DFT results

crystal & symmetry & system & theory & result \\
\hline
tetragonal AuGaNi$_{2}$ & No. 123 & biaxially strained by -1.2% in the (001) plane & r2SCAN & softest optical mode frequency at q = 0 (negative if unstable) 94.88 cm^-1 \\
trigonal Ba$_{3}$Fe$_{2}$O$_{9}$Sr & No. 164 & - & r2SCAN+U & density of states effective mass for electrons 3.8 m_e; N$_{C}$ (300 K) 1.8e+20 cm^-3; spacing of the two lowest conduction bands in the spin channel of the CBM 0.27 eV; hole effective mass 3.7 m_e; m*$_{DOS}$,h 5.4 m_e; valence band effective density of states N$_{v}$ at 300 K 3.1e+20 cm^-3 \\